{"compound": "TmAgSe2", "space_group": "P212121", "system": "Fe on Tm's site, in the growth that favours it most", "method": "r²SCAN with HSE06 band edges", "remark": "further charges may be stable", "charge-state +1 formation energy (EF at the VB maximum) [eV]": 2.03, "charge-state 0 formation energy (EF at the VB maximum) [eV]": 1.05, "charge-state -1 formation energy (EF at the VB maximum) [eV]": 1.61, "charge-state -2 formation energy (EF at the VB maximum) [eV]": 3.39, "charge-state -3 formation energy (EF at the VB maximum) [eV]": 5.92}
{"compound": "BaGaF5", "space_group": "P212121", "system": "Mg on Ga's site, in the growth that favours it most", "method": "r²SCAN with HSE06 band edges", "remark": "further charges may be stable", "charge-state -1 formation energy (EF at the VB maximum) [eV]": 3.29}
{"compound": "Ca3Si8P14", "space_group": "P21/c", "system": "interstitial H, in the growth that favours it most", "method": "r²SCAN with HSE06 band edges", "charge-state +1 formation energy (EF at the VB maximum) [eV]": 0.28, "charge-state -1 formation energy (EF at the VB maximum) [eV]": 2.37}
{"compound": "pre-perovskite lead titanate", "system": "v_Pb, growth conditions most conducive to defect formation", "method": "r²SCAN with HSE06 band edges", "remark": "further charges may be stable", "charge-state +1 formation energy (EF at the VB maximum) [eV]": 2.37, "charge-state 0 formation energy (EF at the VB maximum) [eV]": 3.23, "charge-state -2 formation energy (EF at the VB maximum) [eV]": 4.84}